WSnMo2S8 (P-6m2) was studied in rVV10, where its unit-cell volume equals 235.6 Å³, its number of formula units Z equals 1 and its volume per atom equals 19.63 Å³.